Q: What does r²SCAN+rVV10 give for CaCd₂Sb₂ (space group No. 164)?
A: The cell volume V (Z = 1) is 142.1 Å³.

Q: What does AM05 give for B2 PdCu (space group No. 221)?
A: The cell volume V (Z = 1) is 25.87 Å³.

Q: What does DFT-HSE06 give for K₂CaBr₄ (space group No. 139)?
A: The cell volume V (Z = 2) is 538.1 Å³ and the volume per atom is 38.44 Å³.

Task: estimate the DFT-PBEsol result for hafnium oxide (space group No. 31).
Answer: cell volume V (6 atoms) 66.25 Å³

Task: estimate the DFT-PBEsol result for LaFeGa₅ (space group No. 123) (remark: not the ground state; doubtful).
Answer: cell volume V (Z = 1) 127.1 Å³

Task: estimate the MACE-MPA-0 (machine-learned potential) result for ZrAu₂ (space group No. 139).
Answer: cell volume V 115.3 Å³, number of atoms in the cell 6 and volume per atom 19.22 Å³

Q: What does DFT-HSE06 give for Pb2MgWO6 (space group R3)?
A: The cell volume V (hexagonal axes) is 385.2 Å³, the number of formula units Z is 3 and the volume per atom is 12.84 Å³.

Task: estimate the r²SCAN+rVV10 result for Sc₄GeSe₃ (space group No. 139).
Answer: cell volume V 325.0 Å³ and number of formula units Z 2

Task: estimate the CHGNet 0.3.0 (machine-learned potential) result for LiPt (space group No. 187).
Answer: cell volume V 28.17 Å³, number of formula units Z 1 and volume per atom 14.09 Å³

Task: estimate the r²SCAN+rVV10 result for Heusler ScPd₂Pb.
Answer: cell volume V 288.3 Å³ and number of formula units Z 4

Task: estimate the DFT-HSE06 result for Sr₂HFBr₂ (space group No. 115).
Answer: cell volume V (Z = 1) 132.4 Å³

Q: What does DFT-PBE give for Zr₂TiPdSi₄ (space group No. 6)?
A: The cell volume V is 133.9 Å³ and the number of atoms in the cell is 8.

Task: estimate the rVV10 result for In₂AlAs₂Bi (space group No. 44).
Answer: cell volume V (Z = 2) 375.3 Å³

Q: What does DFT-r2SCAN give for Ti4CN3 (space group Pm-3m)?
A: The cell volume V (Z = 1) is 76.96 Å³ and the volume per atom is 9.620 Å³.

Task: estimate the r²SCAN+rVV10 result for zinc-blende InP (space group F-43m).
Answer: cell volume V 203.9 Å³ and number of atoms in the cell 8

Q: What does r²SCAN+rVV10 give for SrPdO₃ (space group No. 185)?
A: The cell volume V is 401.1 Å³, the number of formula units Z is 6 and the volume per atom is 13.37 Å³.

Task: estimate the DFT-PBEsol result for BaFeN₃ (space group No. 12).
Answer: cell volume V 363.2 Å³ and number of formula units Z 4

Task: estimate the PET-MAD-S 1.6 (machine-learned potential) result for Ba₃Mg₂Zr₃Sb₁₀ (space group No. 38).
Answer: cell volume V (36 atoms) 1012 Å³

Q: What does DFT-r2SCAN give for Zr₃Ir₂CuZnGa₂ (space group No. 38)?
A: The cell volume V is 302.2 Å³ and the number of atoms in the cell is 18.

Task: estimate the DFT-PBEsol result for Ag2ZnSnS4 (space group I-42m).
Answer: cell volume V (16 atoms) 355.9 Å³

Q: What does DFT-HSE06 give for Ba2SrCaP2O (space group Cmcm)?
A: The cell volume V (Z = 4) is 756.8 Å³.

Q: What does BEEF-vdW give for Mg8Pt4Pd2LiZn (space group P2/m)?
A: The cell volume V is 265.8 Å³, the number of atoms in the cell is 16 and the volume per atom is 16.61 Å³.

Q: What does DFT-r2SCAN give for CaMgGe₂O₆ (space group No. 15)?
A: The cell volume V is 474.8 Å³ and the number of atoms in the cell is 40.

Q: What does DFT-HSE06 give for Mg5SeS4 (space group R3m)?
A: The cell volume V (hexagonal axes) is 702.0 Å³ and the number of formula units Z is 3.

Task: estimate the DFT-PBEsol result for HgAlTlSnBr₄ (space group No. 8).
Answer: cell volume V (Z = 2) 484.5 Å³ and volume per atom 30.28 Å³

Q: What does DFT-r2SCAN give for titanium monosilicide (space group No. 198)?
A: The cell volume V (Z = 4) is 122.0 Å³ and the volume per atom is 15.25 Å³.

Task: estimate the DFT-r2SCAN result for Mg₂Ti₂C (space group No. 164).
Answer: cell volume V (5 atoms) 83.25 Å³

Q: What does PBE+U give for Rb2Ni2Ge2O7 (space group P-31m)?
A: The cell volume V is 168.5 Å³ and the number of formula units Z is 1.

Q: What does PET-OMat-S (machine-learned potential) give for Pb₂CdSnTe₄ (space group No. 22)?
A: The cell volume V is 1063 Å³ and the number of atoms in the cell is 32.

Task: estimate the DFT-r2SCAN result for ordered Mg₀.₅Cd₀.₅SnP₂ (space group No. 82).
Answer: cell volume V (16 atoms) 404.1 Å³ and volume per atom 25.26 Å³

Q: What does DFT-r2SCAN give for Mg2Pd3Cu3 (space group Pmmm)?
A: The cell volume V is 111.5 Å³, the number of formula units Z is 1 and the volume per atom is 13.94 Å³.

Q: What does DFT-PBE give for V₂CoNiSi₂ (space group No. 115)?
A: The cell volume V is 80.83 Å³ and the number of atoms in the cell is 6.